Simulation summary

* Hf2ZrCo3 [P4/mmm]: HSE12s (remark: doubtful) total spin moment per formula unit 2.98 μB
* BaCo2Ge [P63/mmc]: DFT-LDA (remark: another spin order may be lower) total spin moment per formula unit 2.05 μB